| Formula | Space group | Theory | Remark | Energy of mixing from K2Te and K2Se in the Fm-3m structure [meV/atom] |
|---|---|---|---|---|
| K4TeSe | P4/mmm | WC | doubtful: it includes the strain energy of another functional's geometry | 7.872 |